Calculated properties

SevenNet-0 (machine-learned potential) gives Cu₃AuTe₂ [I4₁32] a unit cell volume of 958.3 Å³ and a number of atoms in the cell of 48.